DFT results

compound	space group	theory	result
cubic PbNbO<sub>3</sub>	Pm-3m, cubic	MACE-MPA-0 (machine-learned potential)	volume 14.0 Å³ per atom
hexagonal Hf<sub>2</sub>Nb<sub>2</sub>Al<sub>3</sub>	P6/mmm, hexagonal	r2SCAN	magnitude of e²qQ/h at the Nb site 61.2 MHz; highest pure quadrupole resonance frequency of niobium 10.2 MHz; aluminum electric field gradient (V<sub>zz</sub>) -1.21 ×10²¹ V/m²; η of the EFG at Al 0.38; magnitude of e²qQ/h at the Al site 4.28 MHz; highest pure quadrupole resonance frequency of aluminum 1.25 MHz